DFT results

Compound  Space group  Theory  Remark  Result
lacunar spinel GaNb4S8  -  BEEF-vdW  -  total magnetization per formula unit 0.00 μ_B
CsW8O24  P-4m2, no. 115  DFT-r2SCAN  -  total magnetic moment 0.91 μB per formula unit
HfMnRhCo  F-43m  DFT-PBEsol  another spin order may be lower  magnetic moment 4.86 μB/formula unit
Hf2Zr2In  P21/m, no. 11  DFT-r2SCAN  -  total spin moment 0.00 μB per formula unit